Calculated properties

Calculations on monoclinic Ta5Ti3C4 (Cm, monoclinic) with r2SCAN (remark: doubtful: the cell and its end members may not have kept one structure) yield a Ti2C–Ta2C mixing energy (P-3m1 endmembers as reference) of 2.055 meV per atom.